Simulation summary

With CHGNet 0.3.0+D3(BJ) (machine-learned potential), we obtain for alpha-O (started as C2/m) a volume of 20.3 Å³ per atom.
Calculations on Sc3Al5O12 [Ia-3d] with DFT (LDA) yield a volume of 9.6 Å³ per atom.
Calculations on TiZn2Si [P4/mmm] (-2% biaxial strain in the (001) plane) with SOGGA yield a volume of 13.3 Å³ per atom.
With DFT-r2SCAN, we obtain for Ca1 In4 Sn1 [Cmcm] a volume of 26.3 Å³ per atom.
With r2SCAN+rVV10, we obtain for Cd3Zn5Br16 [C2] a volume of 30.2 Å³ per atom.
Calculations on Cr1 Ga1 O6 V2 [R3] with r2SCAN+U yield a volume of 9.9 Å³ per atom.
Calculations on Ba1 Ga1 Ge1 Si4 [Pnma] with DFT-r2SCAN yield a volume of 21.1 Å³ per atom.
Calculations on Al1 Cr1 Pt2 [P4/mmm] with DFT-r2SCAN yield a volume of 14.6 Å³ per atom.
With HSE06+D3(BJ), we obtain for S6 Sn1 Ta1 Ti1 [P3m1] a volume of 19.2 Å³ per atom.
Calculations on Bi2 Ca3 [P3̄m1] with r2SCAN+rVV10 yield a volume of 35.0 Å³ per atom.
Calculations on Gd1 H8 Mg2 Mn1 [P3̄m1] with DFT-r2SCAN yield a volume of 8.6 Å³ per atom.
Calculations on Al1 Ga1 N1 Sb1 [P3m1] with DFT-r2SCAN yield a volume of 18.1 Å³ per atom.